Computed values

Crystal & Symmetry & Case & Functional & Result \\
\hline
NbAsSe5 & P21/m & - & DFT-HSE06 & calculated band gap 0.00 eV \\
ordered Si$_{0.5}$Ge$_{0.3}$Sn$_{0.2}$ & Cm, no. 8 & neutral Sn-site vacancy (V$_{Sn}$) (next to 4 Ge), 30-atom cell, from the pure elements & DFT-PBEsol & formation energy 2.31 eV \\